Simulation summary

Tl₃RhSr in Pm3̄m, #221 by r²SCAN => formation energy from the elements -0.2 eV per atom